YFe2CoC in P4/mmm; r2SCAN (remark: doubtful); cell volume V: 63.86 Å³; number of formula units Z: 1; volume per atom: 12.77 Å³
tetragonal CrB; PBEsol; unit cell volume: 130.0 Å³; number of atoms in the cell: 16
SnGe3S4 in Pmmm, orthorhombic; PET-OMAD-S (machine-learned potential); unit cell volume: 161.5 Å³; number of formula units Z: 1
(NO2)BrF6 in P1; r²SCAN+D4; unit cell volume (Z = 1): 140.4 Å³
RbAlPH in P63mc, hexagonal; HSEsol; volume of the conventional unit cell: 169.6 Å³; number of formula units Z: 2
TiSiN2O in Cm, monoclinic; MACE-MPA-0 (machine-learned potential); unit cell volume: 264.0 Å³; number of atoms in the cell: 20
triclinic CuWO4 in P-1; r2SCAN; volume of the conventional unit cell (12 atoms): 133.6 Å³; volume per atom: 11.13 Å³
Zn2TeSe in P-4m2, tetragonal; r2SCAN; cell volume V: 102.3 Å³; number of atoms in the cell: 4; volume per atom: 25.58 Å³